Crystal; Symmetry; Theory; Remark; ΔE_mix vs. Fm-3m SnTe and Fm-3m SnSe [meV atom⁻¹]
Sn4TeSe3; Pm-3m, no. 221; HSE06; doubtful: it includes the strain energy of another functional's geometry; 6.261